DFT results

| Compound | Symmetry | Functional | Result |
|---|---|---|---|
| C₆H₆AgNO₄ | P2₁/c | r2SCAN+rVV10 | electron occupation of the 4d subshell per silver atom 9.8; normalized first moment of the occupied Ag 4d projected density of states about the VBM -2.22 eV; electron occupation of the 2p subshell per carbon atom 2.4; normalized first moment of the occupied C 2p projected density of states about the VBM -5.50 eV; electron occupation of the 2p subshell per oxygen atom 4.7; normalized first moment of the occupied O 2p projected density of states about the VBM -3.90 eV |
| Eu₂CdP₂ | Cmc2₁ | r2SCAN+rVV10 | electron occupation of the 5d subshell per europium atom 1.6; electron occupation of the 4f subshell per europium atom 6.9; band center ε_4f − E_F of occupied Eu states -0.35 eV; electron occupation of the 4d subshell per cadmium atom 9.9; band center ε_4d − E_F of occupied Cd states -9.81 eV; electron occupation of the 3p subshell per phosphorus atom 4.0 |